Compound & Symmetry & Method & Result \\
\hline
NiAlCo & P3m1, no. 156 & PBEsol & unit-cell volume 34.14 Å³; number of formula units Z 1 \\
Zr7WB16 & P6/mmm & LDA & unit-cell volume 231.8 Å³; number of atoms in the cell 24 \\
CaTa2O6 & P4/mmm & PBEsol & unit-cell volume (Z = 1) 120.4 Å³ \\
HoCo2Ga3 & Cmcm, no. 63 & r2SCAN & unit-cell volume 370.1 Å³; number of formula units Z 4 \\
W2CrS4Se2 & P3m1, no. 156 & rev-vdW-DF2 & unit-cell volume (Z = 1) 169.1 Å³; volume per atom 18.79 Å³ \\
NbMo5PtAg & Pmm2, no. 25 & PBEsol & unit-cell volume 124.9 Å³; number of formula units Z 1; volume per atom 15.61 Å³ \\
zirconia & P4_2/nmc, no. 137 & HSE06+D3 & unit-cell volume 65.22 Å³; number of formula units Z 2 \\
SrMg2Ag2 & I4/mmm, no. 139 & r2SCAN & unit-cell volume 248.3 Å³; number of atoms in the cell 10; volume per atom 24.83 Å³ \\
hafnium ditelluride & R-3m, no. 166 & r2SCAN+D3(BJ) & unit-cell volume (hexagonal axes, 18 atoms) 562.5 Å³ \\
niobium phosphide & I4_1md, no. 109 & AM05 & unit-cell volume (Z = 4) 124.2 Å³; volume per atom 15.53 Å³ \\
zinc-blende GeC & F-43m & r2SCAN & unit-cell volume (8 atoms) 95.52 Å³ \\
LaPtIn3 & I4mm, no. 107 & PBEsol & unit-cell volume (10 atoms) 241.5 Å³ \\
TaNbPt4Al10 & Cmmm, no. 65 & PET-OMat-S (machine-learned potential) & unit-cell volume 496.5 Å³; number of atoms in the cell 32 \\
Sc6As2PSe3 & C2/m & AM05 & unit-cell volume (24 atoms) 469.1 Å³; volume per atom 19.55 Å³ \\
titanium & P6/mmm, no. 191 & r2SCAN & unit-cell volume 51.01 Å³; number of atoms in the cell 3 \\
Y4Rh3Pt & P4/mmm, no. 123 & r2SCAN & unit-cell volume (Z = 1) 162.0 Å³; volume per atom 20.25 Å³ \\
Pb4CGe3 & P-4m2, no. 115 & vdW-DF3-opt2 & unit-cell volume (8 atoms) 227.4 Å³; volume per atom 28.42 Å³ \\
SnGePb6 & P3m1 & HSE06 & unit-cell volume 306.5 Å³; number of atoms in the cell 8 \\
SnSi5 & Imm2, no. 44 & GFN1-xTB (tight binding) & unit-cell volume (Z = 2) 279.1 Å³ \\
ZrTi2N3 & Immm & MACE-MPA-0 (machine-learned potential) & unit-cell volume 126.6 Å³; number of atoms in the cell 12 \\
CaZnSn & P4/nmm & r2SCAN & unit-cell volume 147.1 Å³; number of atoms in the cell 6; volume per atom 24.51 Å³ \\
Ti3Nb3C4Si2 & P3m1, no. 156 & r2SCAN & unit-cell volume 150.6 Å³; number of formula units Z 1 \\
Ba2RuZnN & P4/mmm, no. 123 & PBEsol & unit-cell volume 120.5 Å³; number of atoms in the cell 5 \\
PbCd2F6 & I4/mmm, no. 139 & PET-MAD-S 1.6 (machine-learned potential) & unit-cell volume (Z = 2) 257.7 Å³ \\